tetragonal Zn4Ca5Ge (P4/mmm)
functional: PBEsol
cell volume V: 233.2 Å³
number of formula units Z: 1

TlBiSe2 (R-3m)
functional: PET-OMAD-S (machine-learned potential)
cell volume V (hexagonal axes, 12 atoms): 343.4 Å³
volume per atom: 28.61 Å³

cubic NiTmP (F-43m)
functional: PET-OMat-S (machine-learned potential)
cell volume V (Z = 4): 204.5 Å³

monoclinic ZrHfCa3O7 (P21)
functional: r2SCAN
cell volume V (24 atoms): 320.9 Å³
volume per atom: 13.37 Å³

orthorhombic copper thiophosphate (Cu3PS4) (Pmn21)
functional: RPBE
cell volume V (Z = 2): 292.5 Å³

trigonal TiK2N2 (P-3m1)
functional: r2SCAN+SOC
cell volume V: 92.40 Å³
number of formula units Z: 1

rocksalt potassium fluoride
functional: PBEsol
cell volume V (8 atoms): 149.4 Å³

tetragonal Mo10B4AsP (I422)
functional: PET-OMat-S (machine-learned potential)
cell volume V (32 atoms): 406.2 Å³

rhombohedral GdIBr (R3m)
functional: r2SCAN+rVV10
cell volume V (hexagonal axes, Z = 3): 297.7 Å³

trigonal In6NP4As (P3m1)
functional: r2SCAN
cell volume V (Z = 1): 292.8 Å³

CdAlAsSe (R3m)
functional: LDA
cell volume V (hexagonal axes): 292.4 Å³
number of formula units Z: 3

orthorhombic ordered Cd0.6Zn0.2Hg0.2Se0.2Te0.8 (C222)
functional: r2SCAN
cell volume V (40 atoms): 1302 Å³

Na2Sb2S3Te (Cm)
functional: PBE
cell volume V: 419.7 Å³
number of formula units Z: 2

orthorhombic HfGeTe4 (Cmc21)
functional: LDA
cell volume V: 656.6 Å³
number of atoms in the cell: 24

Hf2TiVO8 (Pmmn)
functional: r2SCAN
cell volume V: 270.5 Å³
number of formula units Z: 2
volume per atom: 11.27 Å³

L12 AlZr3
functional: PBE
cell volume V: 83.94 Å³
number of atoms in the cell: 4

hexagonal Zn3GeAl (P63mc)
functional: r2SCAN
cell volume V (Z = 2): 157.3 Å³

In2TeS5 (P3m1)
functional: r2SCAN+rVV10
cell volume V: 1526 Å³
number of atoms in the cell: 64

tetragonal Al2CuNi3 (P4/mmm)
functional: r2SCAN
cell volume V (Z = 1): 68.55 Å³
volume per atom: 11.42 Å³

orthorhombic TaGaCd2As4 (Pmm2)
functional: PBEsol
cell volume V (Z = 1): 204.2 Å³

Al2O3 (R3m)
functional: r2SCAN+SOC
cell volume V (hexagonal axes, 15 atoms): 135.4 Å³

CdIn2Se2Te2 (Fmm2)
functional: MACE-MPA-0 (machine-learned potential)
cell volume V: 949.7 Å³
number of atoms in the cell: 28

NaIrSSe (R3m)
functional: r2SCAN
cell volume V (hexagonal axes, 12 atoms): 233.2 Å³

orthorhombic PtPd5Ta4 (Cmmm)
functional: PBEsol
cell volume V: 311.6 Å³
number of atoms in the cell: 20
volume per atom: 15.58 Å³